| formula | system | functional | remark | shift of the electron barrier (doped less clean) [eV] |
|---|---|---|---|---|
| Zn substituting for Ga at the HfN(111)/GaN(0001) interface | 2.85×10¹⁴ per cm² | hybrid DFT (HSE06) | another sort of site lies lower; a lone dopant may differ; an idealized interface; the same calculation in r2SCAN failed its lab check on Si and Ge | 1.21 |
| Al in place of In at the interface of TiN(001) on InP(001) | 0.72×10¹⁴ per cm² | DFT (r2SCAN) | the Fermi level reaches a band edge; an idealized interface; this method failed its lab check on Si and Ge | 0.01 |
| S-for-P substitution at the Au/InP interface, Au(001) on InP(001) | 1.43×10¹⁴ per cm² | hybrid DFT (HSE06) | a lone dopant may differ; an idealized interface; the same calculation in r2SCAN failed its lab check on Si and Ge | -0.33 |